Computed values

crystal, space group, method, DOS at E_F [per eV per atom]
CaNiSb, I41md, DFT (r2SCAN), 0.47
Sr2CaPd9, R-3m, DFT (r2SCAN), 0.81
tetragonal Au2VTa2, "I4/mmm, No. 139", DFT (r2SCAN), 0.69
tetragonal SnTiZr, "I4/mmm, No. 139", DFT (r2SCAN), 0.53